Calculated properties

r2SCAN meta-GGA gives barium thiocyanate (P-4m2) a volume of the unit cell (7 atoms) of 162.9 Å³ and a volume per atom of 23.27 Å³.
DFT (PBEsol) gives SrPbHfTiO6 (Pmm2) a volume of the unit cell (10 atoms) of 131.4 Å³.
r2SCAN+rVV10 gives CuIn3SnP4 (R3m) a volume of the unit cell (hexagonal axes, 27 atoms) of 701.5 Å³.
DFT (PBEsol) gives B2 NiMn a volume of the unit cell of 23.64 Å³, a number of atoms in the cell of 2 and a volume per atom of 11.82 Å³.
DFT (PBEsol) predicts that pyrite-type GeN2 has a volume of the unit cell (Z = 4) of 102.8 Å³ and a volume per atom of 8.564 Å³.
PET-MAD-S 1.6+D3(BJ) (machine-learned potential) predicts that In4N3Cl3 (Cm) has a volume of the unit cell (20 atoms) of 408.4 Å³.
PET-MAD-S 1.6+D3(BJ) (machine-learned potential) predicts that carbon diselenide (Pnma) has a volume of the unit cell of 350.6 Å³ and a number of formula units Z of 4.
HSE06 hybrid DFT predicts that RbCuSe (P63/mmc) has a volume of the unit cell of 159.1 Å³ and a number of atoms in the cell of 6.
r2SCAN+rVV10 gives Li3TeSe3Cl (R3m) a volume of the unit cell (hexagonal axes, Z = 3) of 606.5 Å³.
HSE06 hybrid DFT gives CdGa4Sb4S (Cm) a volume of the unit cell (20 atoms) of 565.7 Å³ and a volume per atom of 28.29 Å³.
r2SCAN meta-GGA gives MgFe4As12 (Im-3) a volume of the unit cell (34 atoms) of 576.0 Å³ and a volume per atom of 16.94 Å³.
DFT (PBEsol) gives Y5BSe4 (I4/m) a volume of the unit cell of 446.9 Å³, a number of atoms in the cell of 20 and a volume per atom of 22.34 Å³.
rev-vdW-DF2 predicts that Pb4FeSb6S14 (P21/c) has a volume of the unit cell of 1172 Å³, a number of formula units Z of 2 and a volume per atom of 23.44 Å³.
DFT (PBEsol) gives NbV3O8 (C222) a volume of the unit cell (Z = 2) of 270.9 Å³.
r2SCAN meta-GGA predicts that PtAgC (P-1) has a volume of the unit cell of 693.6 Å³ and a number of atoms in the cell of 48.
r2SCAN meta-GGA gives Zn3In2N4 (P63/mmc) a volume of the unit cell (18 atoms) of 243.0 Å³.
HISS gives monoclinic double perovskite Sr2CrSbO6 (C2/m) a volume of the unit cell of 239.8 Å³ and a number of atoms in the cell of 20.
r2SCAN meta-GGA gives Cu2HfSn (Fm-3m) a volume of the unit cell (Z = 4) of 258.1 Å³ and a volume per atom of 16.13 Å³.
PET-OMAD-S (machine-learned potential) predicts that MgZnAl (P-62m) has a volume of the unit cell (Z = 3) of 157.4 Å³.
HSE06 hybrid DFT gives TiTaNbRu3 (P3m1) a volume of the unit cell of 90.75 Å³, a number of formula units Z of 1 and a volume per atom of 15.12 Å³.
rev-vdW-DF2 predicts that ScCdBi (P4/nmm) has a volume of the unit cell (6 atoms) of 150.8 Å³.
r2SCAN+rVV10 gives BaH2 (P63/mmc) a volume of the unit cell of 100.1 Å³ and a number of atoms in the cell of 6.
r2SCAN meta-GGA gives CoIrHf3Si4 (Cm) a volume of the unit cell (Z = 2) of 280.3 Å³.
DFT (PBE) gives KNdTe2 (R-3m) a volume of the unit cell (hexagonal axes) of 458.3 Å³, a number of formula units Z of 3 and a volume per atom of 38.19 Å³.
r2SCAN meta-GGA predicts that tetragonal lead tellurite has a volume of the unit cell (Z = 4) of 354.0 Å³.
r2SCAN+rVV10 gives La2I3 (P-3m1) a volume of the unit cell (5 atoms) of 182.8 Å³.
DFT-LDA predicts that FeNi2S4 (C2/m) has a volume of the unit cell (14 atoms) of 180.6 Å³.
r2SCAN meta-GGA predicts that neodymium tantalate (C2/c) has a volume of the unit cell (Z = 4) of 318.5 Å³ and a volume per atom of 13.27 Å³.
r2SCAN+rVV10 gives Hg3ZrO2F6 (P-3m1) a volume of the unit cell (Z = 1) of 214.1 Å³.
r2SCAN meta-GGA predicts that Co3Fe3O8 (R-3m) has a volume of the unit cell (hexagonal axes) of 429.2 Å³ and a number of formula units Z of 3.
r2SCAN meta-GGA predicts that CdB2 (P6/mmm) has a volume of the unit cell (Z = 1) of 33.46 Å³ and a volume per atom of 11.15 Å³.
r2SCAN meta-GGA gives Sr2MgCuZn2 (Ibam) a volume of the unit cell of 628.8 Å³ and a number of atoms in the cell of 24.